Calculations on PrAs (Fm-3m, no. 225) with r2SCAN0 yield a unit cell volume of 225.8 Å³ and a number of formula units Z of 4.
Calculations on KNa₃C₄N₄ (Fmm2, no. 42) with PET-OMAD-S (machine-learned potential) yield a unit cell volume of 831.5 Å³, a number of formula units Z of 4 and a volume per atom of 17.32 Å³.
With PBE, we obtain for Li₂NaAs (Fm-3m, no. 225) a unit cell volume of 268.1 Å³ and a number of formula units Z of 4.
With r2SCAN+rVV10, we obtain for Cs₃Rh₂I₉ (P-3m1, no. 164) a unit cell volume (14 atoms) of 530.0 Å³.
Calculations on SrGe3Te4 (Pm) with r2SCAN-L yield a unit cell volume (Z = 1) of 246.1 Å³.
Calculations on Ti₆RhC₄ (Cmcm, no. 63) with r2SCAN yield a unit cell volume of 521.8 Å³ and a number of atoms in the cell of 44.
With PBEsol, we obtain for FeCoPt (P3m1) a unit cell volume (Z = 1) of 37.74 Å³ and a volume per atom of 12.58 Å³.
With LDA, we obtain for Rb₂HgF₆ (Fm-3m, no. 225) a unit cell volume (36 atoms) of 570.4 Å³ and a volume per atom of 15.84 Å³.
Calculations on Rb₂CuBr₃Cl (Amm2, no. 38) with r2SCAN+rVV10 (remark: not the ground state) yield a unit cell volume (14 atoms) of 488.4 Å³.
Calculations on BaZrO2Cl2 (P4mm) with PBEsol yield a unit cell volume (Z = 1) of 112.1 Å³ and a volume per atom of 18.69 Å³.
Calculations on P3Sb (Pm) with PET-OMAD-S (machine-learned potential) yield a unit cell volume of 80.98 Å³ and a number of atoms in the cell of 4.
With r2SCAN, we obtain for gamma-TiAl (P4/mmm) a unit cell volume (2 atoms) of 32.10 Å³.